crystal; symmetry; system; theory; remark; result
TiTa3Si2; Fmm2; (001)-plane biaxial strain: +1.5%, cell clamped out of plane; DFT-PBEsol; without LO-TO splitting; highest Γ-point phonon frequency 416 cm⁻¹
Mg3CoCl8; R-3m; -; r2SCAN+U+rVV10; -; ΔHf -1.88 eV/atom